InTe2Se (P21/m) was studied in r2SCAN+rVV10, where its centre-to-centre layer separation in the crystal equals 12.59 Å and its closest interlayer contact distance equals 3.76 Å.

SrZrBr6 (C2/m) was studied in r2SCAN+rVV10, where its centre-to-centre layer separation in the crystal equals 5.71 Å and its closest interlayer contact distance equals 3.84 Å.